Computed values

crystal & space group & case & functional & remark & result \\
\hline
Cu$_2$HgS$_4$Si & Pmn2$_1$, #31 & fluorine incorporated on the sulfur sublattice ($\mathrm{F_{S}}$), Wyckoff 4b, (x, y, z) = (0.22, 0.84, 0.14) & HSE06 & further charges may be stable & E(+/−) - E$_{VBM}$ 1.52 eV; E$_{CBM}$ - E(+/−) 0.11 eV \\
AsAu$_2$Ca$_3$ & P$\bar{3}$m1, #164 & - & r2SCAN & - & heat of formation -0.99 eV atom⁻¹ \\
KZn2H5 & No. 62 & - & r2SCAN & - & computed bandgap 4.04 eV \\
WPd3 & Pmmn & - & r2SCAN & - & plasma frequency ω$_p$ 4.36 eV; RMS Fermi velocity 4.13 ×10⁵ m/s; product of resistivity and mean free path 11.6 ×10⁻¹⁶ Ω m²; smallest principal plasma frequency 2.73 eV; largest intraband plasma frequency 6.34 eV; product of bulk resistivity and mean free path (ρ$_{0λ}$) along the optimal axis 5.36 ×10⁻¹⁶ Ω m² \\